Calculated properties

Sr2ZnRuO6 (#14); r2SCAN; density of states at the Fermi energy 0.47 per eV per atom